A defect pair of Li on the Ga site and N on the O site in β-Ga2O3 (space group C2/m, No. 12) was studied in PBE0 (remark: Li_Ga–N_O(+5) has rearranged away from the named sites; the host may rearrange around Li_Ga–N_O(+5); Li_Ga–N_O(+5) may not be converged), where its transition level (+3/+5) above E_v equals 1.16 eV.
Cu on the Ga site in GaAs was studied in r2SCAN with HSE06 band edges (remark: further charges may be stable), where its number of unpaired spins in charge state 0 equals 0.00, its number of unpaired spins in charge state -1 equals 1 and its number of unpaired spins in charge state -2 equals 0.00.
Within r2SCAN+rVV10, Co(0001)/HfO2(101) (tetragonal zirconia structure) (remark: this method failed a lab check: a work of adhesion's change between two substrates) is found to have an ideal work of separation of 1.30 J/m^2, a metal–substrate work of adhesion W_a (not exceeding 2σ_metal) of 1.30 J/m^2 and a contact angle (CA) of 119 degrees.
Within r2SCAN meta-GGA, Mn3Ga2Al (space group Cmmm) is found to have a calculated electronic band gap of 0.00 eV.
Within r2SCAN meta-GGA, tetragonal PbPdF4 (space group I4/mcm, No. 140) is found to have an ion-clamped dielectric constant of 3.46, an ionic contribution to the dielectric constant of 9.24, a refraction index of 1.86, a birefringence Δn of 0.067, a below-gap reflectance of 0.091 and an electronic polarizability of 10.1 Å³ per formula unit.
Within r2SCAN+rVV10, monoclinic Fr6H5Br (space group C2/m, No. 12) is found to have an energy above the convex hull of 26 meV/atom, a density of 5.44 g/cm3 and an E_form (SOC) of -0.498 eV atom⁻¹.
Within HSE06 hybrid DFT, Mg on the Zn site in monoclinic InGaZnO4 (space group P2/m, No. 10) (an ordered alloy) is found to have a μ_spin(q = 0) of 0 μB.
Within r2SCAN+rVV10 with HSE06 band edges, F on the S site in orthorhombic Ag2SnSe2S (space group Cmc2_1, No. 36) (in the growth that favours it most) is found to have a formation energy at the VBM for charge state +1 of 0.96 eV, a formation energy at the VBM for charge state 0 of 1.46 eV and a formation energy at the VBM for charge state -1 of 1.59 eV.
Within HSE06+SOC, n-type carriers in trigonal Ba2Zn2O2TeSe (space group P3m1, No. 156) is found to have a maximum S²σ/τ at 300 K of 3.3 ×10¹⁰ W/(m K² s), a maximum S²σ/τ at 600 K of 8.0 ×10¹⁰ W/(m K² s) and a maximum S²σ/τ at 900 K of 12 ×10¹⁰ W/(m K² s).
Within r2SCAN+rVV10, trigonal MgSc2ZrTe6 (space group P-31m, No. 162) is found to have a rigidity modulus of 22 GPa and a tensile modulus of 54 GPa.
Y2Ir4Ge3Si (space group P-4m2) was studied in r2SCAN meta-GGA, where its bare conduction-electron plasma energy E_p equals 3.94 eV, its lowest bare plasma energy over all polarisations equals 2.25 eV, its lowest plasmon energy equals 19.10 eV, its −Re(ε)/Im(ε) at a wavelength of 633 nm equals 0.02, its solar-weighted absorptance of an optically thick sample equals 45 % and its luminous transmittance T_lum for a 10 nm thin film equals 29 %.
Within r2SCAN+rVV10, BaPdAs (space group I41md) is found to have an electric field gradient (EFG) V_zz at barium nuclei of -4.36 ×10²¹ V/m², a η of the EFG at Ba of 0.24, a Ba quadrupolar coupling constant C_Q (absolute value) of 24.9 MHz, a maximum barium nuclear quadrupole resonance (NQR) frequency of 12.6 MHz, an electric field gradient (EFG) V_zz at arsenic nuclei of -8.64 ×10²¹ V/m² and a η of the EFG at As of 0.40.
Within r2SCAN with HSE06 band edges, Ta on the Mo site in orthorhombic Cu2MoO4 (space group Fddd, No. 70) is found to have an acceptor level (−1/0) below E_c of 2.40 eV.
Within r2SCAN+rVV10, monoclinic AgRhCl4 (space group C2/m, No. 12) is found to have a hole density-of-states effective mass of 2.6 mₑ, a hole effective density of states (Nv) at 300 K of 1.1e+20 cm^-3 and a valence-band separation E_v1 − E_v2 of 0.66 eV.
trigonal InHfNbO6 (space group P-31c, No. 163) was studied in r2SCAN meta-GGA, where its average net Bader charge per In atom equals 2.06 e, its average net Bader charge per Hf atom equals 2.69 e, its average net Bader charge per Nb atom equals 2.86 e and its average net Bader charge per O atom equals -1.27 e.
Within r2SCAN+rVV10, monoclinic CsScGeS4 (space group P2_1/m, No. 11) is found to have a Sc quadrupolar coupling constant C_Q (absolute value) of 18.4 MHz, a maximum scandium nuclear quadrupole resonance (NQR) frequency of 3.80 MHz, an electric field gradient (EFG) V_zz at germanium nuclei of 3.56 ×10²¹ V/m², a η of the EFG at Ge of 0.51, a Ge quadrupolar coupling constant C_Q (absolute value) of 16.9 MHz and a maximum germanium nuclear quadrupole resonance (NQR) frequency of 2.75 MHz.
hexagonal SmZnSn (space group P6_3/mmc, No. 194) was studied in r2SCAN meta-GGA (remark: metallic, and in good metals electrons carry most of the heat), where its Pugh ratio (K/G) equals 1.41, its v_l equals 4.18 km s⁻¹, its shear-wave speed c_s equals 2.53 km s⁻¹, its average sound velocity equals 2.79 km s⁻¹, its Debye temperature T_D equals 288 K and its minimum lattice thermal conductivity equals 0.62 W/(m K).
Within r2SCAN meta-GGA, tetragonal YZrP2 (space group P4/mmm, No. 123) is found to have an average net Bader charge per Y atom of 1.77 e, an average net Bader charge per Zr atom of 1.81 e and an average net Bader charge per P atom of -1.79 e.
Within r2SCAN+U, rhombohedral Ni3Cr2Sb(PO4)6 (space group R3, No. 146) is found to have a stiffness coefficient c11 of 220 GPa, a stiffness coefficient c12 of 123 GPa, a stiffness coefficient c13 of 95.6 GPa, a stiffness coefficient c33 of 199 GPa, a stiffness coefficient c44 of 50.4 GPa and a stiffness coefficient c14 of 6.6 GPa.
cubic WCr4Ir (space group F-43m, No. 216) was studied in r2SCAN meta-GGA, where its D(E_F) with spin-orbit interaction equals 0.98 per eV per atom and its binding energy per atom relative to free atoms (SOC included) equals 4.50 eV atom⁻¹.
monoclinic K2SrUTe4 (space group P2/m, No. 10) was studied in r2SCAN+rVV10, where its CBM effective mass equals 3.30 mₑ.
Within HSE06 hybrid DFT, monoclinic Sr2RhAs (space group P2_1/m, No. 11) is found to have a calculated direct band gap of 0.34 eV, a calculated electronic band gap E_g with SOC included of 0.19 eV and a calculated SOC-corrected minimum direct gap of 0.32 eV.
Rb2SeS3 (space group C2/c) was studied in r2SCAN+rVV10, where its shortest S–S distance equals 2.07 Å, its nearest-neighbour Se–S distance equals 2.20 Å and its nearest-neighbour Rb–S distance equals 3.28 Å.
Within DFT-LDA, orthorhombic MgCd3Se2Te2 (space group Amm2, No. 38) is found to have an E_form of -0.58 eV atom⁻¹.
tetragonal La2YRh4Sn3 (space group P-4m2, No. 115) was studied in r2SCAN meta-GGA, where its absorptive part ε_2 of the interband dielectric function averaged from 800 to 2500 nm equals 30.
Sc5Co4Cu (space group P4/mmm) was studied in PET-OMat-S (machine-learned potential), where its softest optical mode frequency at q = 0 (negative if unstable) equals 60.30 cm⁻¹.
Within r2SCAN meta-GGA, orthorhombic SnB4O7 (space group Pmn2_1, No. 31) (at 600 K) is found to have a grain-interior phonon thermal conductivity parallel to a at 100 nm grain size of 2.7 W/(m K), an intragrain lattice thermal conductivity along b for a grain size of 100 nm of 4.3 W/(m K) and a κ_L along c in a single 100 nm grain of 4.2 W/(m K).
K3Ca2HfO6 (space group C2/m) was studied in r2SCAN meta-GGA, where its E_form equals -2.58 eV atom⁻¹.
WMo2NiB3 (space group Cmcm) was studied in r2SCAN meta-GGA, where its tungsten 5d density of states at the Fermi energy per eV per tungsten atom equals 0.38, its molybdenum 4d density of states at the Fermi energy per eV per molybdenum atom equals 0.58, its nickel 3d density of states at the Fermi energy per eV per nickel atom equals 0.43 and its boron 2p density of states at the Fermi energy per eV per boron atom equals 0.080.
orthorhombic Rb5KAu6 (space group Immm, No. 71) was studied in r2SCAN meta-GGA, where its calculated electronic band gap equals 0.41 eV.
Within mBEEF, MgHfPtZn (space group P42/mmc) (+3.6% biaxial strain in the (001) plane) is found to have a DOS within ~0.2 eV of E_F of 0.414 states/eV per atom and a mean biaxial stress (tension positive) of 1.419 GPa.
As measured, SiP2 (phase not stated) has a bulk modulus of 128.4 GPa (298 K). pyrite-type SiP2 (space group Pa-3) was studied in r2SCAN meta-GGA, where its B_0 equals 120 GPa.